Computed values

r2SCAN meta-GGA predicts that CaZn2As2 (calcium zinc arsenide) [P4/nmm, #129] has a cell volume V of 204.3 Å³ and a number of atoms in the cell of 10.
PET-MAD-S 1.6 (machine-learned potential) predicts that InGa3N4 (indium gallium nitride) [Pm, #6] has a conventional cell volume of 98.85 Å³ and a number of formula units Z of 1.
HSE06 hybrid DFT predicts that Ag2CuAsS4 [I-42m, #121] has a cell volume (16 atoms) of 341.9 Å³.
r2SCAN+rVV10 predicts that Hg2ZnTeSe2 [Cmc21, #36] has a volume of the unit cell of 682.8 Å³ and a number of atoms in the cell of 24.
r2SCAN+U predicts that CuMnVO4 (copper manganese vanadium oxide) [Cmcm, #63] has a cell volume of 325.6 Å³, a number of atoms in the cell of 28 and a volume per atom of 11.63 Å³.
AM05 predicts that the Ba-Ti-Bi compound BaTiBi2 [Cmcm, #63] has a unit cell volume (Z = 4) of 528.4 Å³.
r2SCAN meta-GGA gives Hg3Se2Br2 [C2/m, #12] a unit cell volume of 1691 Å³ and a number of formula units Z of 8.
r2SCAN meta-GGA predicts that Rb3Ag3Sb2 [R-3m] has a unit cell volume (hexagonal axes) of 815.5 Å³, a number of formula units Z of 3 and a volume per atom of 33.98 Å³.
MACE-MPA-0 (machine-learned potential) predicts that chalcopyrite MgSiP2 has a cell volume V of 338.5 Å³, a number of atoms in the cell of 16 and a volume per atom of 21.15 Å³.
PET-OMat-S (machine-learned potential) predicts that FeVAs2 (iron vanadium arsenide) [P-3m1, #164] has a unit-cell volume of 59.73 Å³, a number of formula units Z of 1 and a volume per atom of 14.93 Å³.
r2SCAN+U gives YNiCoO4 (yttrium nickel cobalt oxide) [P21/c, #14] a conventional cell volume of 560.6 Å³ and a number of formula units Z of 8.
r2SCAN+rVV10 predicts that Cs3Mg2ZnAs3 (cesium magnesium zinc arsenide) [C2/m, #12] has a unit cell volume (36 atoms) of 1052 Å³ and a volume per atom of 29.23 Å³.